First-principles data

Ru2CaP2 [#139], electron carriers by r2SCAN + spin-orbit coupling (remark: The undoped crystal's own electrons and holes change the coefficient by 10 μV/K or more up to 10²¹ per cm³ at 300 K, up to 10²¹ at 600 K and up to 10²¹ at 900 K, and the second set's often at heavier doping and lower temperature too. Those values hang on the overlap, and on giving electrons and holes the same relaxation time. r2SCAN can close a real gap. HSE06 gives these bands no gap) → peak thermoelectric power factor per relaxation time at 300 K 0.021 ×10¹⁰ W/(m K² s), peak thermoelectric power factor per relaxation time at 600 K 0.081 ×10¹⁰ W/(m K² s), peak thermoelectric power factor per relaxation time at 900 K 0.12 ×10¹⁰ W/(m K² s)